DFT results

compound & symmetry & functional & result \\
\hline
Mo2MnV2Co & C2/m & PBEsol & cell volume 152.9 Å³; number of atoms in the cell 12 \\
CsBr2 & C2/m & HSE06 & cell volume (Z = 4) 582.2 Å³ \\
TlPb(NO2)3 & P1 & r2SCAN & volume of the unit cell 201.9 Å³; number of atoms in the cell 11 \\
Ta3Nb2VAs3P3 & C2 & PET-OMat-S (machine-learned potential) & volume of the conventional unit cell (Z = 2) 396.8 Å³ \\